Calculated properties

## LaNiMn2N3 (Immm)
r²SCAN results
unit cell volume (56 atoms): 668.1 Å³
volume per atom: 11.93 Å³